First-principles data

* ordered Ta$_{0.25}$Nb$_{0.75}$V$_{2}$ (P3m1): DFT-r2SCAN real dielectric function ε$_{1}$(633 nm) 3.9, imaginary part of the dielectric function at 633 nm 39
* SrMg$_{3}$(CO$_{3}$)$_{4}$ (R32): DFT-r2SCAN rms displacement of Sr along c at 298 K 0.096 angstrom, root mean square atomic displacement (Sr, ⊥ c, 298 K) 0.095 angstrom, rms displacement of Mg along c at 298 K 0.086 angstrom, root mean square atomic displacement (Mg, ⊥ c, 298 K) 0.078 angstrom, rms displacement of C along c at 298 K 0.085 angstrom, root mean square atomic displacement (C, ⊥ c, 298 K) 0.075 angstrom
* Ag$_{2}$InAlO$_{4}$ (P-3m1): full matrix elements in PBEsol, on HSE06's bands μ$_{e}$ from full e–ph matrix elements 270 cm²/(V s)
* 6H-Ba$_{3}$Cr$_{2}$WO$_{9}$ (P6$_{3}$/mmc), (11-20) face, outermost layer 2 O, subsurface O: r2SCAN+U E$_{surf}$ 1.2 J/m2
* TaVCu$_{6}$Zn$_{4}$ (I4/mmm): AM05 (remark: doubtful: it includes the strain energy of another functional's geometry) ΔH$_{mix}$ relative to TaCu$_{3}$Zn$_{2}$ (P4/mmm) and VCu$_{3}$Zn$_{2}$ (P4/mmm) -1.473 meV per atom
* SiTeS (P2$_{1}$/c): DFT-HSE06 calculated E$_{g}$^dir 2.75 eV, calculated electronic band gap E$_{g}$ with SOC included 2.64 eV, calculated smallest direct gap including spin–orbit coupling (SOC) 2.72 eV
* ordered Hf$_{0.75}$Zr$_{0.25}$S$_{2}$ (R-3m), Zr self-interstitial (Zr$_{\mathrm{i}}$), at the allowed chemical potentials that minimize its formation energy: r2SCAN+rVV10 with HSE06 band edges (remark: further charges may be stable) formation energy at the VBM for charge state +4 -4.07 eV, formation energy at the VBM for charge state +3 -3.15 eV, formation energy at the VBM for charge state +2 -2.06 eV, formation energy at the VBM for charge state +1 -0.79 eV
* ZrCo$_{2}$Ni (Cmcm): DFT-r2SCAN ω$_{p}$ 2.75 eV, square root of the mean-square Fermi velocity 2.34 ×10⁵ m/s, resistivity–mean free path product (ρλ) 17.5 ×10⁻¹⁶ Ω m², ω$_{p}$,min 1.95 eV, maximum plasma frequency 3.41 eV, best-axis ρλ 11.9 ×10⁻¹⁶ Ω m²